Au5In2Al (Cm) by r2SCAN meta-GGA -> maximum ρλ over the transport axes 16.2 ×10⁻¹⁶ Ω m²